## Mg₃Pt₄Ta (P4/mmm, #123)
r2SCAN results
imaginary part of the interband dielectric function at 3 eV: 12
imaginary part of the interband dielectric function at 5 eV: 6.7

## Mg₄NiPd₂ (R3̄m, #166)
r2SCAN results
imaginary part of the interband dielectric function at 3 eV: 6.7
imaginary part of the interband dielectric function at 5 eV: 3.2

## Ca2Mg2Al15 (R-3m)
r2SCAN results
imaginary part of the interband dielectric function at 0.5 eV: 191
imaginary part of the interband dielectric function at 0.75 eV: 96
imaginary part of the interband dielectric function at 1 eV: 65
imaginary part of the interband dielectric function at 1.25 eV: 51
imaginary part of the interband dielectric function at 1.5 eV: 44
imaginary part of the interband dielectric function at 2 eV: 30

## Al₂CuRu (P4/mmm, #123)
r2SCAN results
imaginary part of the interband dielectric function at 0.5 eV: 22
imaginary part of the interband dielectric function at 0.75 eV: 23
imaginary part of the interband dielectric function at 1 eV: 12
imaginary part of the interband dielectric function at 1.25 eV: 12
imaginary part of the interband dielectric function at 1.5 eV: 14
imaginary part of the interband dielectric function at 2 eV: 18

## Hf2Pt9Ag (P4/mmm)
r2SCAN results
imaginary part of the interband dielectric function at 0.5 eV: 41
imaginary part of the interband dielectric function at 0.75 eV: 30
imaginary part of the interband dielectric function at 1 eV: 28
imaginary part of the interband dielectric function at 1.25 eV: 21
imaginary part of the interband dielectric function at 1.5 eV: 25
imaginary part of the interband dielectric function at 2 eV: 37

## MgZn3Al2 (C2/c)
r2SCAN results
imaginary part of the interband dielectric function at 0.5 eV: 215
imaginary part of the interband dielectric function at 0.75 eV: 77
imaginary part of the interband dielectric function at 1 eV: 40
imaginary part of the interband dielectric function at 1.25 eV: 25
imaginary part of the interband dielectric function at 1.5 eV: 20
imaginary part of the interband dielectric function at 2 eV: 22

## InMg₆Sn₅ (Immm, #71)
r2SCAN results
imaginary part of the interband dielectric function at 0.5 eV: 91
imaginary part of the interband dielectric function at 0.75 eV: 37
imaginary part of the interband dielectric function at 1 eV: 14
imaginary part of the interband dielectric function at 1.25 eV: 7.0
imaginary part of the interband dielectric function at 1.5 eV: 4.8
imaginary part of the interband dielectric function at 2 eV: 21

## Al₇Pd (Cmcm, #63)
r2SCAN results
imaginary part of the interband dielectric function at 0.5 eV: 216
imaginary part of the interband dielectric function at 0.75 eV: 174
imaginary part of the interband dielectric function at 1 eV: 122
imaginary part of the interband dielectric function at 1.25 eV: 80
imaginary part of the interband dielectric function at 1.5 eV: 51
imaginary part of the interband dielectric function at 2 eV: 25

## zinc blende InN
r2SCAN results
imaginary part of the interband dielectric function at 0.5 eV: 3.6
imaginary part of the interband dielectric function at 0.75 eV: 3.3
imaginary part of the interband dielectric function at 1 eV: 3.1
imaginary part of the interband dielectric function at 1.25 eV: 3.0
imaginary part of the interband dielectric function at 1.5 eV: 2.9
imaginary part of the interband dielectric function at 2 eV: 2.7

## Ca₄Pd₂Rh (R3̄m, #166)
r2SCAN results
imaginary part of the interband dielectric function at 0.5 eV: 38
imaginary part of the interband dielectric function at 0.75 eV: 74
imaginary part of the interband dielectric function at 1 eV: 50
imaginary part of the interband dielectric function at 1.25 eV: 26
imaginary part of the interband dielectric function at 1.5 eV: 22
imaginary part of the interband dielectric function at 2 eV: 12

## BaNiSr₂ (Cmcm, #63)
r2SCAN+rVV10 results
imaginary part of the interband dielectric function at 0.5 eV: 50
imaginary part of the interband dielectric function at 0.75 eV: 34
imaginary part of the interband dielectric function at 1 eV: 25
imaginary part of the interband dielectric function at 1.25 eV: 23
imaginary part of the interband dielectric function at 1.5 eV: 20
imaginary part of the interband dielectric function at 2 eV: 12

## CaPd₃Sb (Imma, #74)
r2SCAN results
imaginary part of the interband dielectric function at 3 eV: 9.5
imaginary part of the interband dielectric function at 5 eV: 4.9